Simulation summary

compound  symmetry  method  unit-cell volume [Å³]  number of atoms in the cell
CaCdAgIn  F-43m  PBEsol  348.8  16